Computed values

Calculations on the (111) surface of NiB [Cmcm] with r²SCAN (remark: on (111), next to B and Ni, at a higher saddle than the lowest, with the bond at 1.85 Å) yield an ETS for N2 dissociation in r2SCAN of 1.869 eV.